Simulation summary

Calculations on Sc3Hf6Ir6PdPt2Bi3Sb6 [P3m1] with r2SCAN yield a conventional cell volume (27 atoms) of 577.8 Å³.

With PBEsol, we obtain for BaTaSbO6 [P312] a conventional cell volume (9 atoms) of 141.3 Å³.

With r2SCAN, we obtain for cadmium tetraphosphide [P21/c, No. 14] a unit cell volume of 206.9 Å³ and a number of atoms in the cell of 10.

With HISS+SOC, we obtain for AgPt2IrO6 [R3, No. 146] a cell volume V (hexagonal axes) of 339.1 Å³, a number of formula units Z of 3 and a volume per atom of 11.30 Å³.

Calculations on GaVO4 [F-43m] with LDA+U yield a volume of the unit cell of 524.4 Å³, a number of atoms in the cell of 24 and a volume per atom of 21.85 Å³.

Calculations on RuTa2CsTe3 [P21/m, No. 11] with vdW-DF3-opt2 yield a unit cell volume (28 atoms) of 819.3 Å³ and a volume per atom of 29.26 Å³.

Calculations on Sc3ZrCu2 [P4/mmm] with vdW-DF3-opt2 yield a volume of the conventional unit cell (Z = 1) of 112.1 Å³.

With r2SCAN, we obtain for GaAlTiLi [Pmm2, No. 25] a volume of the conventional unit cell of 120.9 Å³, a number of atoms in the cell of 8 and a volume per atom of 15.11 Å³.